Computed values

SrNi2Cu in R3m, #160 | r²SCAN | absorption of a small sphere in water (400 to 700 nm): 17 μm²/μm³ | absorption of a small sphere in water (700 to 1350 nm): 5.7 μm²/μm³
ThIr2Zn2 in P4/mmm, #123 | r²SCAN | absorption of a small sphere in water (400 to 700 nm): 14 μm²/μm³ | absorption of a small sphere in water (700 to 1350 nm): 4.7 μm²/μm³